First-principles data

Mg₂Ca₇Te₄Se₅ [R-3m, No. 166]
functional: r²SCAN
unit cell volume (hexagonal axes, 54 atoms): 1562 Å³
volume per atom: 28.92 Å³

AlMnSi [I4mm, No. 107]
functional: r²SCAN
unit cell volume: 71.25 Å³
number of atoms in the cell: 6
volume per atom: 11.87 Å³

Be₂Cd₃Se₄Te [R3m, No. 160]
functional: HSE
volume of the unit cell (hexagonal axes, Z = 3): 755.4 Å³

chalcopyrite copper aluminum disulfide
functional: PET-MAD-S 1.6 (machine-learned potential)
unit cell volume: 293.8 Å³
number of atoms in the cell: 16

ZnCd₃SSe₃ [Amm2, No. 38]
functional: r²SCAN
cell volume: 419.7 Å³
number of formula units Z: 2

GaCd₄Ni₅ [P4/m, No. 83]
functional: r²SCAN
volume of the conventional unit cell: 141.4 Å³
number of formula units Z: 1

Cd₃ZnMg₂O₆ [Cm, No. 8]
functional: MACE-MPA-0 (machine-learned potential)
unit cell volume (Z = 2): 346.9 Å³

TlYSe₂ [R-3m, No. 166]
functional: SevenNet-l3i5 (machine-learned potential)
cell volume (hexagonal axes): 356.4 Å³
number of atoms in the cell: 12

Ir₆WNb [P-6m2, No. 187]
functional: GGA-PBEsol
unit-cell volume: 115.6 Å³
number of formula units Z: 1

K2NaOF [P4/nmm]
functional: r²SCAN
unit cell volume (Z = 2): 177.1 Å³

Au₄MnY [P4/mmm, No. 123]
functional: r²SCAN
unit cell volume (Z = 1): 113.7 Å³

iron [Fm-3m, No. 225]
functional: PW91
remark: doubtful
unit cell volume (4 atoms): 41.37 Å³

MoZrTe₈ [P422, No. 89]
functional: SevenNet-l3i5 (machine-learned potential)
cell volume: 310.3 Å³
number of formula units Z: 1

InSnBi [P3m1]
functional: MACE-MPA-0 (machine-learned potential)
volume of the conventional unit cell (3 atoms): 94.58 Å³

SnGeO₄ [Pmmm, No. 47]
functional: r²SCAN
volume of the unit cell: 129.7 Å³
number of atoms in the cell: 12

PbPtS3Se [C2/m]
functional: r²SCAN
unit cell volume (24 atoms): 592.5 Å³

Zn₂Ni₄TiGe [Immm, No. 71]
functional: r2SCAN+rVV10
cell volume V (Z = 4): 384.7 Å³
volume per atom: 12.02 Å³

Sn₂GeSi₇ [R3m, No. 160]
functional: SCAN
remark: doubtful: the cell isn't fully relaxed
unit cell volume (hexagonal axes): 685.7 Å³
number of atoms in the cell: 30

Al₆AgAuHf₄ [C2/m, No. 12]
functional: MACE-MPA-0 (machine-learned potential)
volume of the unit cell (Z = 2): 422.8 Å³

Nb₃TaGdC₅ [R3m, No. 160]
functional: r²SCAN
unit cell volume (hexagonal axes, 30 atoms): 361.5 Å³

SnAl₄Sb₂Se [I-42m, No. 121]
functional: r²SCAN
cell volume (16 atoms): 451.0 Å³
volume per atom: 28.19 Å³

MoWNb₂ [P4mm, No. 99]
functional: GGA-PBEsol
unit cell volume: 65.54 Å³
number of atoms in the cell: 4

Cu₃O₄ [P-1, No. 2]
functional: HSE
volume of the conventional unit cell: 71.54 Å³
number of formula units Z: 1

AlNiPdHf [F-43m, No. 216]
functional: GGA-PBEsol
cell volume (16 atoms): 238.9 Å³

spinel manganese ferrite
functional: vdW-DF-cx
unit cell volume: 583.0 Å³
number of atoms in the cell: 56
volume per atom: 10.41 Å³

Ru₂B₃ [P6₃/mmc, No. 194]
functional: r²SCAN
volume of the conventional unit cell: 93.50 Å³
number of formula units Z: 2
volume per atom: 9.350 Å³

TbGdP₂O₈ [I-4m2, No. 119]
functional: PBE+U
volume of the conventional unit cell (24 atoms): 301.7 Å³

CuCaSrSb₂ [Cmc2₁, No. 36]
functional: r2SCAN+rVV10
cell volume: 563.0 Å³
number of atoms in the cell: 20
volume per atom: 28.15 Å³

BAl₂N₃ [I-4m2, No. 119]
functional: GGA-PBEsol
volume of the conventional unit cell (Z = 2): 106.1 Å³
volume per atom: 8.842 Å³

MgZnS2 [Pna21]
functional: HSE
unit-cell volume: 341.3 Å³
number of formula units Z: 4

K2TaNbO6 [Pm]
functional: r²SCAN
unit cell volume: 128.5 Å³
number of formula units Z: 1

Ni7Au2 [P-31m]
functional: GGA-PBEsol
volume of the conventional unit cell (9 atoms): 108.4 Å³